## MnCoIrSi (#216)
DFT (r2SCAN) results
formation energy: -0.56 eV per atom

## Dy2O3 (#164), carbon atom occupying an oxygen lattice site, site 1a at 0 0 0
hybrid DFT (HSE06) results
remark: further charges may be stable; 4f levels left out
transition level above valence band (+4/+3): 2.38 eV
transition level below conduction band (+4/+3): 3.37 eV
transition level above valence band (+3/+1): 2.67 eV
transition level below conduction band (+3/+1): 3.07 eV
transition level above valence band (+1/0): 2.73 eV
transition level below conduction band (+1/0): 3.02 eV